Calculated properties

Calculations on TaNi2Al5 (space group I4/mmm) (compare: mixture) with BEEF-vdW yield a BEEF-vdW formation energy of -0.464 eV per atom, a Bayesian error estimate for the energy of formation (BEEF-vdW) of 0.044 eV per atom, a spread in the energy relative to the mixture of competing phases of 40 meV atom⁻¹ and an ensemble probability of stability against decomposition into its competing phases of 19 %.